Simulation summary

Task: estimate the PBEsol result for monoclinic Cu$_{5}$Sn (space group #12).
Answer: unit cell volume 155.6 Å³, number of atoms in the cell 12 and volume per atom 12.97 Å³

Task: estimate the r2SCAN result for Pt3Ge (space group I4/mcm).
Answer: unit cell volume 244.3 Å³, number of formula units Z 4 and volume per atom 15.27 Å³

Q: What does PBEsol give for tetragonal ScZrTaO$_{6}$ (space group #102)?
A: The unit-cell volume is 217.2 Å³ and the number of atoms in the cell is 18.

Q: What does PBEsol give for WC-type molybdenum phosphide?
A: The cell volume is 28.21 Å³ and the number of formula units Z is 1.

Task: estimate the GFN1-xTB (tight binding) result for tetragonal B$_{2}$NP (space group #115).
Answer: unit cell volume (8 atoms) 70.11 Å³

Q: What does PBE+U give for Rb2LiNiF6 (space group Fm-3m)?
A: The cell volume V (40 atoms) is 567.6 Å³ and the volume per atom is 14.19 Å³.

Task: estimate the r2SCAN result for Ti48Si15Bi (space group P-6m2).
Answer: cell volume (64 atoms) 1001 Å³

Task: estimate the r2SCAN result for monoclinic Tl$_{4}$CaO$_{3}$ (space group #12).
Answer: unit cell volume (32 atoms) 691.2 Å³

Task: estimate the r2SCAN result for trigonal MgCdCuZn$_{3}$O$_{6}$ (space group #143).
Answer: unit cell volume 149.0 Å³ and number of atoms in the cell 12

Q: What does r2SCAN give for orthorhombic Zr$_{6}$ON$_{5}$ (space group #36)?
A: The unit-cell volume (48 atoms) is 580.8 Å³.

Task: estimate the r2SCAN+rVV10 result for trigonal yttrium oxysulphide.
Answer: conventional cell volume (5 atoms) 81.50 Å³

Task: estimate the PBEsol result for MnP-type palladium monogermanide (space group #62).
Answer: conventional cell volume 130.4 Å³ and number of atoms in the cell 8

Q: What does rev-vdW-DF2 give for diyttrium carbide electride (space group #166)?
A: The conventional cell volume (hexagonal axes) is 202.6 Å³, the number of formula units Z is 3 and the volume per atom is 22.51 Å³.

Q: What does MACE-MPA-0+D3(BJ) (machine-learned potential) give for hexagonal RbScTe$_{2}$ (space group #194)?
A: The volume of the unit cell (Z = 2) is 264.5 Å³ and the volume per atom is 33.07 Å³.

Q: What does PBE give for orthorhombic dicesium trisulfide (Cs$_{2}$S$_{3}$) (space group #36)?
A: The unit cell volume is 735.7 Å³, the number of formula units Z is 4 and the volume per atom is 36.78 Å³.

Q: What does PBEsol give for tetragonal Al$_{4}$As$_{3}$Sb (space group #115)?
A: The unit cell volume (8 atoms) is 194.6 Å³ and the volume per atom is 24.32 Å³.